Calculated properties

When LuFe2O4 in P1, triclinic is calculated with r2SCAN+U, the density is 6.74 g/cm³ and the energy relative to competing phases is 42 meV atom⁻¹. When Zr3Pt3Sb4 in I-43d, cubic is calculated with r2SCAN, the density is 10.61 g/cm³, the energy relative to competing phases is 64 meV atom⁻¹ and the cohesive energy of the solid is 5.34 eV per atom. When Ag4TeSeS6 in Cm is calculated with r2SCAN, the density is 4.99 g/cm³, the energy relative to competing phases is 52 meV atom⁻¹ and the cohesive energy of the solid is 2.87 eV per atom. We ran r2SCAN on YMn2Ir4Si2 in I4/mmm, tetragonal and found that its density is 12.28 g/cm³, its energy relative to competing phases is 10 meV atom⁻¹, its cohesive energy of the solid is 6.23 eV per atom and its electronic DOS g(E_F) is 0.26 per eV per atom. When perovskite LaTmO3 is calculated with r2SCAN, the density is 8.04 g/cm³ and the energy relative to competing phases is -5 meV atom⁻¹. When TmFeNi3B4 in Pmm2, orthorhombic is calculated with PBE, the density is 8.36 g/cm³, the energy relative to competing phases is 42 meV atom⁻¹ and the electronic DOS g(E_F) is 0.43 per eV per atom. We ran r2SCAN on Sr3NiPtO6 in R-3c and found that its density is 6.86 g/cm³, its energy relative to competing phases is -3 meV atom⁻¹ and its cohesive energy of the solid is 5.12 eV per atom. We ran PBE on CrBS3 in R-3 and found that its density is 2.67 g/cm³, its energy relative to competing phases is 36 meV atom⁻¹ and its cohesive energy of the solid is 4.45 eV per atom. When Ca5Sb in P63/mmc, hexagonal is calculated with r2SCAN, the density is 1.99 g/cm³ and the cohesive energy of the solid is 2.46 eV per atom. We ran r2SCAN+rVV10 on LaPCl in P21/c, monoclinic and found that its density is 4.40 g/cm³ and its cohesive energy of the solid is 5.06 eV per atom. When CoI2 (P-3m1) is measured, the density is 5.68 g/cm³ (α) and the cohesive energy is 2.52 eV per atom (heats of formation). We ran r2SCAN+rVV10 on alpha-CoI2 in P-3m1 and found that its density is 5.66 g/cm³ and its cohesive energy of the solid is 2.88 eV per atom. We ran r2SCAN on Cs2MnS4 in Iba2, orthorhombic and found that its density is 3.42 g/cm³, its energy relative to competing phases is 87 meV atom⁻¹ and its cohesive energy of the solid is 3.32 eV per atom. When NaBaCd4 in F-43m is calculated with r2SCAN, the density is 6.13 g/cm³, the cohesive energy of the solid is 1.47 eV per atom and the electronic DOS g(E_F) is 0.53 per eV per atom. We ran r2SCAN+rVV10 on TlAgB2Se4 in P2/m, monoclinic and found that its density is 5.98 g/cm³, its energy relative to competing phases is 107 meV atom⁻¹ and its cohesive energy of the solid is 3.77 eV per atom. Experiment gives PdH (Fm-3m) a cohesive energy of 3.29 eV per atom. We ran r2SCAN on β-palladium monohydride and found that its density is 10.34 g/cm³, its energy relative to competing phases is 51 meV atom⁻¹, its cohesive energy of the solid is 3.28 eV per atom and its electronic DOS g(E_F) is 0.22 per eV per atom. We ran r2SCAN+rVV10 on RbY2CuS4 in Cmcm and found that its density is 4.10 g/cm³, its energy relative to competing phases is -24 meV atom⁻¹ and its cohesive energy of the solid is 5.18 eV per atom. Measurements on ThSi2 (P6/mmm) find a density of 7.78 g/cm³ (β, hexagonal, theoretical (X-ray) density). When β-thorium disilicide is calculated with r2SCAN, the density is 7.82 g/cm³, the energy relative to competing phases is -95 meV atom⁻¹, the cohesive energy of the solid is 5.71 eV per atom and the electronic DOS g(E_F) is 0.42 per eV per atom. We ran r2SCAN on Sc2Zr2NS3 in R3m, rhombohedral and found that its density is 4.91 g/cm³, its energy relative to competing phases is 67 meV atom⁻¹, its cohesive energy of the solid is 6.09 eV per atom and its electronic DOS g(E_F) is 0.57 per eV per atom. We ran r2SCAN on GdCo2RhB2 in Cmmm, orthorhombic and found that its density is 9.50 g/cm³, its cohesive energy of the solid is 5.71 eV per atom and its electronic DOS g(E_F) is 0.288 per eV per atom. When Li2RhIn in F-43m, cubic is calculated with r2SCAN, the density is 6.26 g/cm³, the energy relative to competing phases is -28 meV atom⁻¹, the cohesive energy of the solid is 3.16 eV per atom and the electronic DOS g(E_F) is 0.33 per eV per atom. We ran r2SCAN+U on Li10Fe9O19 in P-1, triclinic and found that its density is 4.29 g/cm³ and its energy relative to competing phases is 8 meV atom⁻¹. We ran r2SCAN+U on BaCo2O4 in I-4, tetragonal and found that its density is 4.67 g/cm³. We ran r2SCAN on LaMgCu2 in R-3m, rhombohedral and found that its density is 5.77 g/cm³, its energy relative to competing phases is 23 meV atom⁻¹, its cohesive energy of the solid is 3.51 eV per atom and its electronic DOS g(E_F) is 0.72 per eV per atom. We ran r2SCAN+rVV10 on K2Pb2Se3 in C2/c, monoclinic and found that its density is 5.02 g/cm³ and its cohesive energy of the solid is 3.23 eV per atom. Measurements on unstrained TiC (cubic, Fm-3m) find a density of 4.93 g/cm³ (293 K). When rock-salt TiC in Fm-3m (+1.2% biaxial strain in the (001) plane) is calculated with PBEsol, the density is 4.934 g/cm³, the average nearest-neighbor distance ⟨d_NN⟩ is 2.135 Å, the distance from carbon to the closest atom in its first coordination shell is 2.135 Å, the longest center-to-vertex distance in the C coordination polyhedron is 2.172 Å and the strain along the (001) plane normal is -0.531 %. When LiFeMoO4Cl in P21/m, monoclinic is calculated with r2SCAN+U, the density is 3.47 g/cm³ and the energy relative to competing phases is -5 meV atom⁻¹. We ran r2SCAN on AgScS2 in R-3m, rhombohedral and found that its density is 4.63 g/cm³, its energy relative to competing phases is 29 meV atom⁻¹ and its cohesive energy of the solid is 4.60 eV per atom. We ran r2SCAN+rVV10 on MgHgTe2 in Pmc21 and found that its density is 5.85 g/cm³, its energy relative to competing phases is 18 meV atom⁻¹ and its cohesive energy of the solid is 2.47 eV per atom. We ran r2SCAN on CdBe(SCN)4 in C2 and found that its density is 1.44 g/cm³, its energy relative to competing phases is 261 meV atom⁻¹ and its cohesive energy of the solid is 4.77 eV per atom. When Rb2FeF6 in I4/mmm, tetragonal is calculated with PBE, the density is 3.38 g/cm³ and the cohesive energy of the solid is 3.94 eV per atom. Measurements on FeSe2 (Pa-3) find a density of 7.34 g/cm³ (dzharkenite, pyrite type, from X-ray cell). When dzharkenite (iron diselenide) is calculated with r2SCAN+rVV10, the density is 7.48 g/cm³, the energy relative to competing phases is 26 meV atom⁻¹ and the cohesive energy of the solid is 3.76 eV per atom. When CsGdS2 in R-3m is calculated with r2SCAN, the density is 4.92 g/cm³, the energy relative to competing phases is -174 meV atom⁻¹ and the cohesive energy of the solid is 4.76 eV per atom.